DFT results

| compound | symmetry | functional | result |
|---|---|---|---|
| Ga4AlSb5 | Imm2, no. 44 | DFT-PBE | volume of the conventional unit cell 599.0 Å³; number of atoms in the cell 20 |
| Nb2Au | I4/mcm, no. 140 | DFT (LDA) | volume of the conventional unit cell (Z = 4) 211.7 Å³; volume per atom 17.64 Å³ |
| ZrSnPtS6 | Cm, no. 8 | r²SCAN+rVV10 | volume of the conventional unit cell 386.7 Å³; number of formula units Z 2; volume per atom 21.48 Å³ |
| Cu3FePdO8 | R-3m, no. 166 | DFT-r2SCAN | volume of the conventional unit cell (hexagonal axes, 39 atoms) 416.9 Å³; volume per atom 10.69 Å³ |
| Hg6SiPo4S4 | F-43m, no. 216 | r²SCAN+rVV10 | volume of the conventional unit cell (60 atoms) 1835 Å³ |
| Zr10Sn7 | P-31m, no. 162 | DFT-r2SCAN | volume of the conventional unit cell 385.9 Å³; number of atoms in the cell 17 |
| ScGa5Al2O12 | R3, no. 146 | MACE-MPA-0 (machine-learned potential) | volume of the conventional unit cell (hexagonal axes) 593.6 Å³; number of atoms in the cell 60; volume per atom 9.894 Å³ |
| MnTe2 | Pa-3, no. 205 | SevenNet-l3i5 (machine-learned potential) | volume of the conventional unit cell 299.9 Å³; number of formula units Z 4 |
| wurtzite CdO | P6_3mc, no. 186 | DFT-PBEsol | volume of the conventional unit cell (Z = 2) 64.19 Å³ |
| Mg3P2 | P-3m1, no. 164 | DFT-PBEsol | volume of the conventional unit cell 96.03 Å³; number of atoms in the cell 5 |
| LiCu2Ge | Fm-3m, no. 225 | r²SCAN+rVV10 | volume of the conventional unit cell 196.2 Å³; number of atoms in the cell 16 |
| RhAs2O6 | P42/mnm | DFT-r2SCAN | volume of the conventional unit cell 183.4 Å³; number of atoms in the cell 18 |
| SnGeSb4Se8 | Cm, no. 8 | DFT-PBEsol | volume of the conventional unit cell (28 atoms) 752.2 Å³ |
| V6MnCo | P4/mmm | DFT-r2SCAN | volume of the conventional unit cell 99.92 Å³; number of atoms in the cell 8 |
| Al4V2O9 | P-3c1 | r²SCAN+U | volume of the conventional unit cell 272.4 Å³; number of atoms in the cell 30 |
| MgHg3S4 | R3m | DFT-PBEsol | volume of the conventional unit cell (hexagonal axes) 593.8 Å³; number of formula units Z 3 |